Simulation summary

Compound  Space group  Method  Result
Al2AmSi2O8  P-3c1  r2SCAN meta-GGA  average Al Bader charge 2.58 e; average Am Bader charge 1.68 e; average Si Bader charge 3.33 e; average O Bader charge -1.69 e
tetragonal Hf2TiZn5  I4/mmm  r2SCAN meta-GGA  average Hf Bader charge 1.00 e; average Ti Bader charge 1.17 e; average Zn Bader charge -0.63 e
FeZrI6  P-31m  r²SCAN+U+rVV10  average Fe Bader charge 1.02 e; average Zr Bader charge 2.02 e; average I Bader charge -0.51 e
tetragonal In3Mg12Sn  P4/mmm  r2SCAN meta-GGA  average Mg Bader charge 1.15 e; average In Bader charge -3.43 e; average Sn Bader charge -3.47 e